Calculated properties

r²SCAN gives Ga₂Co₂Ge (space group P3̄m1) a rigidity modulus of 81.7 GPa, a modulus of elasticity in tension of 210 GPa, a Poisson's ratio of 0.29, a calculated density of 8.25 g/cm3, a B of 164 GPa and a universal anisotropy factor A_U of 0.13.
r²SCAN predicts that Zn3InGaO6 (space group R3m) has a rigidity modulus of 54.4 GPa, a modulus of elasticity in tension of 147 GPa, a Poisson's ratio of 0.35, a calculated density of 6.13 g/cm3, a B of 167 GPa and a universal anisotropy factor A_U of 0.15.